Simulation summary

Fe2Co3Pd (P4mm, tetragonal) by BLYP (remark: another spin order may be lower) -> total magnetic moment 10.90 μB/formula unit
BeAl3B5 (P-62m) by DFT-PBE -> magnetic moment 0.00 μB/formula unit